Computed values

| compound | symmetry | method | result |
|---|---|---|---|
| Ba3O3Pb2 | P4/nmm, no. 129 | r2SCAN+rVV10 | unit-cell volume (64 atoms) 1494 Å³ |
| ScClF2 | Cmcm | HSE06+D3 | unit-cell volume 272.3 Å³; number of formula units Z 4 |
| FeO5RbS | Pna2_1, no. 33 | r2SCAN meta-GGA | unit-cell volume (64 atoms) 924.8 Å³ |
| AgScSrTe3 | Cmcm, no. 63 | PET-OMat-S+D3(BJ) (machine-learned potential) | unit-cell volume 669.2 Å³; number of formula units Z 4 |
| CsF6HgSc | P312, no. 149 | r2SCAN meta-GGA | unit-cell volume 188.9 Å³; number of formula units Z 1 |
| HfN6Ta3Ti2 | Pmm2, no. 25 | GGA-PBE | unit-cell volume 127.0 Å³; number of formula units Z 1 |
| wurtzite InAs | P63mc | GGA-PBEsol | unit-cell volume (4 atoms) 112.8 Å³ |
| CsKPdI2Cl2 | P2/m | HSE06 hybrid DFT | unit-cell volume 274.6 Å³; number of formula units Z 1; volume per atom 39.23 Å³ |
| GeS7Sb2 | P-1, no. 2 | r2SCAN+rVV10 | unit-cell volume (40 atoms) 1054 Å³; volume per atom 26.35 Å³ |
| CuLuO3 | Pnma, no. 62 | r2SCAN+U+rVV10 | unit-cell volume 207.2 Å³; number of formula units Z 4 |
| RbBaInAs2 | C2/m | r2SCAN+rVV10 | unit-cell volume (20 atoms) 698.4 Å³ |
| AlAs5Ga4 | Cm, no. 8 | GFN1-xTB (tight binding) | unit-cell volume 471.8 Å³; number of formula units Z 2 |
| CNTi2W2 | Imm2, no. 44 | GGA-PBE | unit-cell volume (Z = 2) 151.4 Å³ |
| FeKO4Pt | Pmc2_1, no. 26 | r2SCAN+U | unit-cell volume (28 atoms) 327.9 Å³; volume per atom 11.71 Å³ |
| Cd2O3Ra3S2 | R3m, no. 160 | r2SCAN meta-GGA | unit-cell volume (hexagonal axes, 30 atoms) 751.5 Å³; volume per atom 25.05 Å³ |
| SeTe2Zr | P2_1/m, no. 11 | r2SCAN+rVV10 | unit-cell volume (Z = 2) 224.0 Å³; volume per atom 28.00 Å³ |
| CuTi2S4 | R-3m | r2SCAN meta-GGA | unit-cell volume (hexagonal axes) 1482 Å³; number of formula units Z 12 |
| CaHf2Sb4Sr | P2/m, no. 10 | PET-OMat-S (machine-learned potential) | unit-cell volume 233.5 Å³; number of formula units Z 1 |
| BaCaO6Ti2 | P4/mmm, no. 123 | GGA-PBE | unit-cell volume (10 atoms) 124.8 Å³ |
| P-gold monobromide | - | r2SCAN meta-GGA | unit-cell volume 234.4 Å³; number of formula units Z 4 |
| Hg2Mg2SeTe3 | Pm, no. 6 | GGA-PBEsol | unit-cell volume (8 atoms) 259.1 Å³; volume per atom 32.38 Å³ |
| Pt3Se8W | C2/m, no. 12 | rev-vdW-DF2 | unit-cell volume 511.4 Å³; number of formula units Z 2 |
| RbLiI2 | P4/mmm | GGA-PBEsol | unit-cell volume 158.9 Å³; number of atoms in the cell 4 |
| scandium tantalate | P-4m2, no. 115 | GGA-PBEsol | unit-cell volume 62.29 Å³; number of atoms in the cell 6 |